Calculated properties

Sr2MgRh3Zn4 in P-4m2
functional: r²SCAN
Sr-site V$_{zz}$: 2.75 ×10²¹ V/m²
EFG asymmetry (Sr): 0.18
unsigned quadrupole coupling constant (QCC) of Sr: 20.3 MHz
highest NQR transition frequency for Sr: 3.37 MHz
Mg-site V$_{zz}$: 1.58 ×10²¹ V/m²
EFG asymmetry (Mg): 0.00

Ba$_2$SnVO$_6$ in I4/mmm
functional: r2SCAN+U
Ba-site V$_{zz}$: -3.43 ×10²¹ V/m²
EFG asymmetry (Ba): 0.00
unsigned quadrupole coupling constant (QCC) of Ba: 19.6 MHz
highest NQR transition frequency for Ba: 9.78 MHz
Sn-site V$_{zz}$: 8.07 ×10²¹ V/m²
EFG asymmetry (Sn): 0.00